DFT results

* defect chalcopyrite CdGa2Te4 (I-4): LDA volume of the unit cell 430.6 Å³, number of atoms in the cell 14
* Mn3Co4Al (Im-3m): r²SCAN volume of the unit cell (Z = 2) 182.4 Å³
* ZnLa2P2Te (P-6m2): optB88-vdW volume of the unit cell (6 atoms) 202.1 Å³
* Cs2PaNpS4 (P2/m): r²SCAN+rVV10 volume of the unit cell (Z = 1) 235.0 Å³